Simulation summary

r2SCAN predicts that the cadmium gallium aluminum sulfide CdGaAlS4 (space group I-4) has a non-SOC r2SCAN band gap of 2.98 eV.
r2SCAN predicts that the silver indium hafnium telluride Ag3InHfTe4 (space group P-43m) has a non-SOC r2SCAN band gap of 1.71 eV.
r2SCAN predicts that C6H6As2Cl4N2 (space group P-1) has a non-SOC r2SCAN band gap of 3.08 eV.
r2SCAN gives KCaPS4 (space group P2_1/m) a non-SOC r2SCAN band gap of 3.04 eV.
r2SCAN predicts that C9H17NO2 (space group P-1) has a non-SOC r2SCAN band gap of 5.37 eV.
r2SCAN gives the zinc indium gallium oxide ZnInGaO4 (space group R3m) a non-SOC r2SCAN band gap of 1.77 eV. In the lab, ZnInGaO4 (R-3m) shows a band gap of 3.5 eV (single crystal).
r2SCAN predicts that KSrPO4 (space group Pnma) has a non-SOC r2SCAN band gap of 6.09 eV.
r2SCAN gives C14H18Br2N2Pd (space group P-1) a non-SOC r2SCAN band gap of 2.47 eV.
r2SCAN gives Na3Y3TeS8 (space group R-3m) a non-SOC r2SCAN band gap of 2.08 eV.
r2SCAN predicts that magnetoplumbite-type SrAl12O19 has a non-SOC r2SCAN band gap of 5.56 eV. Experimentally, it has a band gap of 7.6 eV (magnetoplumbite, approximate).
r2SCAN predicts that the francium aluminum hydride Fr3AlH6 (space group Fm-3m) has a non-SOC r2SCAN band gap of 2.66 eV.
r2SCAN gives Sr3MgPdO6 (space group R-3c) a non-SOC r2SCAN band gap of 2.64 eV.
r2SCAN predicts that the magnesium aluminum selenide MgAl2Se4 (space group I-42m) has a non-SOC r2SCAN band gap of 2.75 eV.
r2SCAN predicts that K2Si2O5 (space group Cc) has a non-SOC r2SCAN band gap of 5.09 eV.
r2SCAN gives C24H26N4S2 (space group P-1) a non-SOC r2SCAN band gap of 2.05 eV.
r2SCAN gives the potassium niobium selenide KNbSe2 (space group P6_3/mmc) a non-SOC r2SCAN band gap of 0.87 eV.
r2SCAN predicts that C6H8Cl2N4S2 (space group P2_1/c) has a non-SOC r2SCAN band gap of 2.79 eV.
r2SCAN gives the lanthanum gold indium selenide La2AuInSe5 (space group Cmc2_1) a non-SOC r2SCAN band gap of 1.15 eV.
r2SCAN gives TlBaPS4 (space group P2_1/m) a non-SOC r2SCAN band gap of 2.39 eV.
r2SCAN predicts that BaBe2Ge2O7 (space group Pmn21) has a non-SOC r2SCAN band gap of 4.94 eV.
r2SCAN gives TlH2PO3 (space group Pna2_1) a non-SOC r2SCAN band gap of 4.14 eV.
r2SCAN predicts that K2B12F12·2H2O (space group P2_1/c) has a non-SOC r2SCAN band gap of 3.06 eV.
r2SCAN gives BaB2C2 (space group I4/mcm) a non-SOC r2SCAN band gap of 0.13 eV.
r2SCAN predicts that GaTeS3 (space group P21/c) has a non-SOC r2SCAN band gap of 0.38 eV.
r2SCAN gives Cs2Ag2GeS4 (space group Fddd) a non-SOC r2SCAN band gap of 2.39 eV.
r2SCAN predicts that RbAcGeO4 (space group P2_1/m) has a non-SOC r2SCAN band gap of 4.23 eV.
r2SCAN gives Tl2SnCl2F2 (space group I4/mmm) a non-SOC r2SCAN band gap of 1.84 eV.
r2SCAN predicts that LiBF4 (space group P3_121) has a non-SOC r2SCAN band gap of 9.42 eV.
r2SCAN gives K2Ge3As3 (space group Pnnm) a non-SOC r2SCAN band gap of 1.45 eV.
r2SCAN gives the rubidium copper scandium telluride RbCu2Sc3Te6 (space group C2/m) a non-SOC r2SCAN band gap of 0.21 eV.
r2SCAN predicts that the magnesium gallium oxide MgGa4O7 (space group C2/c) has a non-SOC r2SCAN band gap of 3.36 eV.
r2SCAN predicts that Na2BaMg(PO4)2 (space group P-3) has a non-SOC r2SCAN band gap of 6.06 eV.